Simulation summary

compound	symmetry	functional	result
KNi2P2	C2/m	DFT (r2SCAN)	mean Bader atomic volume of potassium 21.3 Å3; mean Bader atomic volume of nickel 13.2 Å3; mean Bader atomic volume of phosphorus 23.3 Å3
intermetallic Ti3Al5	Pmmm	DFT (r2SCAN)	mean Bader atomic volume of titanium 12.7 Å3; mean Bader atomic volume of aluminum 17.7 Å3
thallium molybdenum sulfide Tl2Mo9S11	R-3	DFT (r2SCAN)	mean Bader atomic volume of thallium 30.6 Å3; mean Bader atomic volume of molybdenum 13.5 Å3; mean Bader atomic volume of sulfur 24.5 Å3
intermetallic Zr6MoBi2	P-62m	DFT (r2SCAN)	mean Bader atomic volume of zirconium 18.7 Å3; mean Bader atomic volume of molybdenum 28.2 Å3; mean Bader atomic volume of bismuth 32.7 Å3
lithium neptunium zirconium sulfide Li2NpZr2S6	C2/m	DFT (r2SCAN)	mean Bader atomic volume of lithium 3.8 Å3; mean Bader atomic volume of neptunium 19.9 Å3; mean Bader atomic volume of zirconium 13.0 Å3; mean Bader atomic volume of sulfur 29.2 Å3
intermetallic LaCuGa3	I4mm	DFT (r2SCAN)	mean Bader atomic volume of lanthanum 22.3 Å3; mean Bader atomic volume of copper 16.6 Å3; mean Bader atomic volume of gallium 18.8 Å3
rubidium potassium fluoride Rb4KF6	R-3c	DFT (r2SCAN)	mean Bader atomic volume of rubidium 26.0 Å3; mean Bader atomic volume of potassium 16.7 Å3; mean Bader atomic volume of fluorine 17.9 Å3
potassium magnesium iridium oxide K3MgIr2O9	P6_3/mmc	DFT (r2SCAN)	mean Bader atomic volume of potassium 17.1 Å3; mean Bader atomic volume of magnesium 4.6 Å3; mean Bader atomic volume of iridium 10.5 Å3; mean Bader atomic volume of oxygen 13.6 Å3
Ge5AsTe4	I4/mmm	r²SCAN+rVV10	mean Bader atomic volume of germanium 19.5 Å3; mean Bader atomic volume of arsenic 25.2 Å3; mean Bader atomic volume of tellurium 31.2 Å3
potassium lithium zirconium oxide KLi6ZrO6	R-3m	DFT (r2SCAN)	mean Bader atomic volume of potassium 18.0 Å3; mean Bader atomic volume of lithium 2.9 Å3; mean Bader atomic volume of zirconium 10.2 Å3; mean Bader atomic volume of oxygen 16.8 Å3
AmSe2At2	P-1	r²SCAN+rVV10	mean Bader atomic volume of americium 21.3 Å3; mean Bader atomic volume of selenium 31.2 Å3; mean Bader atomic volume of astatine 48.1 Å3
intermetallic Ti2NbFe3	P4/mmm	DFT (r2SCAN)	mean Bader atomic volume of titanium 10.3 Å3; mean Bader atomic volume of niobium 14.4 Å3; mean Bader atomic volume of iron 16.1 Å3
intermetallic Mn4Ni15Ga	P4/mmm	DFT (r2SCAN)	mean Bader atomic volume of manganese 10.0 Å3; mean Bader atomic volume of nickel 11.5 Å3; mean Bader atomic volume of gallium 10.9 Å3
FrAuS2	Cmcm	r²SCAN+rVV10	mean Bader atomic volume of francium 44.3 Å3; mean Bader atomic volume of gold 24.6 Å3; mean Bader atomic volume of sulfur 31.7 Å3
C8H10ClN3O	P-1	r²SCAN+rVV10	mean Bader atomic volume of carbon 10.3 Å3; mean Bader atomic volume of hydrogen 4.5 Å3; mean Bader atomic volume of oxygen 19.8 Å3; mean Bader atomic volume of nitrogen 13.2 Å3; mean Bader atomic volume of chlorine 34.1 Å3
C11H9N5O8	Cc	r²SCAN+rVV10	mean Bader atomic volume of carbon 8.7 Å3; mean Bader atomic volume of hydrogen 4.0 Å3; mean Bader atomic volume of oxygen 15.6 Å3; mean Bader atomic volume of nitrogen 9.9 Å3
PdSe2Cl6	C2/c	r²SCAN+rVV10	mean Bader atomic volume of palladium 19.4 Å3; mean Bader atomic volume of selenium 19.6 Å3; mean Bader atomic volume of chlorine 29.6 Å3
Ba3Mn2RuO9	R3m	r²SCAN+U	mean Bader atomic volume of barium 22.0 Å3; mean Bader atomic volume of manganese 6.6 Å3; mean Bader atomic volume of ruthenium 10.4 Å3; mean Bader atomic volume of oxygen 12.3 Å3
CaHAsO4	P2/c	DFT (r2SCAN)	mean Bader atomic volume of calcium 12.8 Å3; mean Bader atomic volume of hydrogen 1.1 Å3; mean Bader atomic volume of arsenic 7.2 Å3; mean Bader atomic volume of oxygen 15.4 Å3
Y4PtInGe4	C2/m	DFT (r2SCAN)	mean Bader atomic volume of yttrium 16.4 Å3; mean Bader atomic volume of platinum 25.1 Å3; mean Bader atomic volume of indium 28.0 Å3; mean Bader atomic volume of germanium 24.7 Å3
C11H17N5S2	P-1	r²SCAN+rVV10	mean Bader atomic volume of carbon 8.9 Å3; mean Bader atomic volume of hydrogen 6.5 Å3; mean Bader atomic volume of nitrogen 14.4 Å3; mean Bader atomic volume of sulfur 25.0 Å3
sodium samarium titanium oxide Na2Sm2Ti3O10	I4/mmm	DFT (r2SCAN)	mean Bader atomic volume of sodium 9.2 Å3; mean Bader atomic volume of samarium 15.1 Å3; mean Bader atomic volume of titanium 6.6 Å3; mean Bader atomic volume of oxygen 13.7 Å3
potassium magnesium uranium selenide K2MgU2Se6	C2/m	r²SCAN+rVV10	mean Bader atomic volume of potassium 22.2 Å3; mean Bader atomic volume of magnesium 6.5 Å3; mean Bader atomic volume of uranium 20.7 Å3; mean Bader atomic volume of selenium 39.0 Å3
intermetallic TaV2Mo3	P4/mmm	DFT (r2SCAN)	mean Bader atomic volume of tantalum 15.1 Å3; mean Bader atomic volume of vanadium 11.0 Å3; mean Bader atomic volume of molybdenum 17.9 Å3